Calculated properties

Calculations on Au3Cu [R-3m] with GGA-PBEsol yield a volume of the conventional unit cell (hexagonal axes) of 189.5 Å³, a number of formula units Z of 3 and a volume per atom of 15.79 Å³.